Task: estimate the DFT (r2SCAN) result for Ti₄BaO₉ (space group No. 59).
Answer: average linear CTE at 100 K 4.4 ppm/°C, average linear CTE at 200 K 6.8 ppm/°C, average linear CTE at 300 K 8.1 ppm/°C, average linear CTE at 400 K 8.9 ppm/°C, average linear CTE at 500 K 9.3 ppm/°C and average linear CTE at 700 K 9.7 ppm/°C
Measurements on it find a linear thermal expansion coefficient of 8.3 10⁻⁶/K (ceramic, substrate, typical value).

Q: What does DFT (r2SCAN) give for Fe₂Si (space group No. 164)?
A: The average linear CTE at 100 K is 4.4 ppm/°C, the average linear CTE at 200 K is 9.2 ppm/°C, the average linear CTE at 300 K is 10.9 ppm/°C, the average linear CTE at 400 K is 11.7 ppm/°C, the average linear CTE at 500 K is 12.2 ppm/°C and the average linear CTE at 700 K is 12.7 ppm/°C.

Q: What does DFT (r2SCAN) give for beta-Ga₂O₃?
A: The average linear CTE at 1000 K is 7.3 ppm/°C and the average linear CTE at 1300 K is 7.5 ppm/°C.

Task: estimate the DFT (r2SCAN) result for rock-salt ZrN (space group Fm-3m).
Answer: average linear CTE at 100 K 2.7 ppm/°C, average linear CTE at 200 K 5.4 ppm/°C, average linear CTE at 300 K 6.7 ppm/°C, average linear CTE at 400 K 7.4 ppm/°C, average linear CTE at 500 K 7.7 ppm/°C and average linear CTE at 700 K 8.1 ppm/°C
Experimentally, it has a linear thermal expansion coefficient of 7.2 10⁻⁶/K (mean).